When MgCN2 in Pnma is calculated with DFT-PBEsol, the unit cell volume (16 atoms) is 168.3 Å³.

We ran DFT-r2SCAN on Sn₃Ge₃P₅N₃ in P6̄ and found that its unit cell volume (Z = 1) is 286.0 Å³.